Computed values

SrWO4 (space group C2/c), Ti substituting for W, 1 in 4 / SOGGA11 (remark: doubtful: it includes the strain energy of another functional's geometry) / substitution energy 3.3 eV
Ba2 Ir1 O6 Sc1 (space group Fm3̄m, No. 225), O-site S (S_O), 1 out of 18 / PBEsol (remark: doubtful: the cell isn't fully relaxed) / substitution energy 3.4 eV
In3 S4 (space group I4₁/amd, No. 141), In-site Cd (Cd_In) (6-fold site), 1 out of 12 / r2SCAN / substitution energy -0.8 eV
As2 Cu2 K3 Rb1 (space group Pm, No. 6), Cu-site Zn (Zn_Cu), 1 out of 8 / r2SCAN+D3(BJ) (remark: doubtful) / substitution energy 0.4 eV
Mn1 Pd3 Pt4 (space group C2/m, No. 12), Pd-site Cu (Cu_Pd) (next to 4 Mn and 8 Pt), 1 out of 12 / SevenNet-0 (machine-learned potential) / substitution energy 0.4 eV
Ag1 V1 Zr1 (space group P4/nmm, No. 129), vanadium-site Nb (Nb_V), 1 out of 8 / HSE06 / substitution energy 0.1 eV
Ge1 S2 Si1 Y4 (space group I4̄m2, No. 119), Ge-site Bi (Bi_Ge), 1 out of 4 / r2SCAN+SOC / substitution energy 0.3 eV
Hf1 S6 Ta1 Zr1, S-site Br (Br_S) (next to 1 Hf and 2 Zr) in a sheet, 1 out of 18 / PET-OMat-S (machine-learned potential) / substitution energy -0.1 eV
beta-InSe (space group P6₃/mmc, No. 194), Se-site Nb (Nb_Se), 1 out of 16 / rVV10 / substitution energy 3.9 eV
Ba5 O14 V5 (space group P3̄m1, No. 164), Ba-site Lu (Lu_Ba) (9-fold site), 1 out of 5 / AM05 (remark: doubtful: it includes the strain energy of another functional's geometry) / substitution energy 1.3 eV
Mg3Cd3Zn2S8 (space group P-4), Be substituting for Mg (site 1 of 2), 1 in 6 / r2SCAN / substitution energy 1.2 eV
In1 Nb1 Pt6 (space group P4/mmm, No. 123), Nb-site Ti (Ti_Nb), 1 out of 4 / r2SCAN+SOC (remark: doubtful: it includes the strain energy of another functional's geometry) / substitution energy -1.0 eV
Cd1 Ge1 O4 Zn1 (space group Imma, No. 74), Zn-site Hg (Hg_Zn), 1 out of 4 / OFR2 (remark: doubtful: it includes the strain energy of another functional's geometry) / substitution energy 2.9 eV
As1 La2 O2 Sb1 Zn2 (space group P4mm, No. 99), Zn-site Al (Al_Zn), 1 out of 8 / HSE06 (remark: doubtful: it includes the strain energy of another functional's geometry) / substitution energy 0.7 eV
BaCu2O2 (space group I41/amd), Hf substituting for Cu, 1 in 12 / PBEsol / substitution energy 0.0 eV
1T-SiTe₂ (space group P3̄m1, No. 164), Te-site Cl (Cl_Te), 1 out of 18 / LDA (remark: doubtful: it includes the strain energy of another functional's geometry) / substitution energy -1.6 eV